Calculated properties

Task: estimate the DFT-r2SCAN result for Y4AuZn2Al (R-3m, No. 166).
Answer: N(EF) 0.59 per eV per atom

Q: What does DFT-r2SCAN give for ZrNiP (P-6m2)?
A: The N(EF) is 0.60 per eV per atom.

Q: What does DFT-r2SCAN give for Tm5Zr3Ni16As12 (P-62m, No. 189)?
A: The N(EF) is 0.49 per eV per atom.

Q: What does DFT-r2SCAN give for Ca3Cu2Ag4 (C2/m)?
A: The N(EF) is 0.35 per eV per atom.